Crystal  Symmetry  Functional  Unit cell volume (Z = 3) [Å³]
hexagonal SrAuAs  P-6m2, No. 187  GGA-PBEsol  217.6